Compound & Symmetry & Case & Theory & Remark & Result \\
\hline
defect chalcopyrite cadmium indium telluride & - & conduction electrons & r2SCAN + spin-orbit coupling & - & Seebeck coefficient at 600 K (doping 1e+18 per cm³) -351 μV/K; Seebeck coefficient at 600 K (doping 1e+19 per cm³) -183 μV/K; Seebeck coefficient at 600 K (doping 1e+20 per cm³) -124 μV/K \\
BeCsF$_{3}$ & Pnma & conduction electrons & r2SCAN + spin-orbit coupling & - & Seebeck coefficient at 600 K (doping 1e+18 per cm³) -502 μV/K; Seebeck coefficient at 600 K (doping 1e+19 per cm³) -306 μV/K; Seebeck coefficient at 600 K (doping 1e+20 per cm³) -132 μV/K \\
SrPdSi & P213 & electrons & r2SCAN + spin-orbit coupling & The undoped crystal's own electrons and holes change the coefficient by 10 μV/K or more up to 10²¹ per cm³ at 300 K, up to 10²¹ at 600 K and up to 10²¹ at 900 K, and the second set's often at heavier doping and lower temperature too. Those values, of which some even have their sign reversed, hang on the overlap, and on giving electrons and holes the same relaxation time. HSE06 gives these bands no gap & Seebeck coefficient at 600 K (doping 1e+18 per cm³) 19 μV/K; Seebeck coefficient at 600 K (doping 1e+19 per cm³) 19 μV/K; Seebeck coefficient at 600 K (doping 1e+20 per cm³) 19 μV/K; Seebeck coefficient at 600 K (doping 1e+21 per cm³) 18 μV/K \\
ordered CuGaTe$_{1.5}$Se$_{0.5}$ & C2 & free holes & r2SCAN + spin-orbit coupling & The undoped crystal's own electrons and holes change the coefficient by 10 μV/K or more up to 10¹⁹ per cm³ at 900 K, and the second set's often at heavier doping and lower temperature too. Those values hang on the gap, and on giving electrons and holes the same relaxation time. r2SCAN usually makes a gap too narrow. HSE06 gives these bands a gap of 1.19 eV & Seebeck coefficient at 600 K (doping 1e+18 per cm³) 546 μV/K; Seebeck coefficient at 600 K (doping 1e+19 per cm³) 359 μV/K; Seebeck coefficient at 600 K (doping 1e+20 per cm³) 183 μV/K; Seebeck coefficient at 600 K (doping 1e+21 per cm³) 78 μV/K \\
NaGaCr2O8 & C2/m & electrons & r2SCAN + spin-orbit coupling & - & Seebeck coefficient at 600 K (doping 1e+18 per cm³) -764 μV/K; Seebeck coefficient at 600 K (doping 1e+19 per cm³) -566 μV/K; Seebeck coefficient at 600 K (doping 1e+20 per cm³) -368 μV/K; Seebeck coefficient at 600 K (doping 1e+21 per cm³) -176 μV/K \\
TiSiO$_{4}$ (titanium orthosilicate) & F-43m & free holes & r2SCAN + spin-orbit coupling & - & Seebeck coefficient at 600 K (doping 1e+18 per cm³) 818 μV/K; Seebeck coefficient at 600 K (doping 1e+19 per cm³) 619 μV/K; Seebeck coefficient at 600 K (doping 1e+20 per cm³) 421 μV/K; Seebeck coefficient at 600 K (doping 1e+21 per cm³) 222 μV/K \\
ordered InTe$_{0.5}$Se$_{0.5}$ & P-6m2 & free holes & HSE06 + spin-orbit coupling & - & Seebeck coefficient at 600 K (doping 1e+18 per cm³) 466 μV/K; Seebeck coefficient at 600 K (doping 1e+19 per cm³) 275 μV/K; Seebeck coefficient at 600 K (doping 1e+20 per cm³) 110 μV/K \\
LaYCu2O2Te2 & P4mm & holes & HSE06 + spin-orbit coupling & - & Seebeck coefficient at 600 K (doping 1e+18 per cm³) 546 μV/K; Seebeck coefficient at 600 K (doping 1e+19 per cm³) 352 μV/K; Seebeck coefficient at 600 K (doping 1e+20 per cm³) 185 μV/K; Seebeck coefficient at 600 K (doping 1e+21 per cm³) 80 μV/K \\
Sb$_{2}$Se$_{2}$Te & R-3m & conduction electrons & HSE06 + spin-orbit coupling & - & Seebeck coefficient at 600 K (doping 1e+18 per cm³) -460 μV/K; Seebeck coefficient at 600 K (doping 1e+19 per cm³) -302 μV/K; Seebeck coefficient at 600 K (doping 1e+20 per cm³) -157 μV/K; Seebeck coefficient at 600 K (doping 1e+21 per cm³) -89 μV/K \\
Pd3Ga7 & Im-3m & electrons & HSE06 + spin-orbit coupling & - & Seebeck coefficient at 600 K (doping 1e+18 per cm³) 2 μV/K; Seebeck coefficient at 600 K (doping 1e+19 per cm³) 2 μV/K; Seebeck coefficient at 600 K (doping 1e+20 per cm³) 2 μV/K; Seebeck coefficient at 600 K (doping 1e+21 per cm³) 4 μV/K \\
O$_{9}$Sr$_{4}$V$_{2}$ & P-3c1 & conduction electrons & HSE06 + spin-orbit coupling & The electrons are so heavy that they may hop rather than move in bands, which the calculation assumes & Seebeck coefficient at 600 K (doping 1e+18 per cm³) -822 μV/K; Seebeck coefficient at 600 K (doping 1e+19 per cm³) -624 μV/K; Seebeck coefficient at 600 K (doping 1e+20 per cm³) -425 μV/K; Seebeck coefficient at 600 K (doping 1e+21 per cm³) -226 μV/K \\
CaCuScTe$_{3}$ & P2$_{1}$/m & free holes & HSE06 + spin-orbit coupling & - & Seebeck coefficient at 600 K (doping 1e+18 per cm³) 533 μV/K; Seebeck coefficient at 600 K (doping 1e+19 per cm³) 343 μV/K; Seebeck coefficient at 600 K (doping 1e+20 per cm³) 173 μV/K; Seebeck coefficient at 600 K (doping 1e+21 per cm³) 44 μV/K \\